Computed values

Formula & Space group & Method & Bader volume averaged over C sites [Å^3] & Bader volume averaged over H sites [Å^3] & Bader volume averaged over N sites [Å^3] & Bader volume averaged over Cl sites [Å^3] \\
\hline
C6H10Cl2N2 & P-1, no. 2 & r²SCAN+rVV10 & 9.8 & 4.4 & 12.8 & 33.7 \\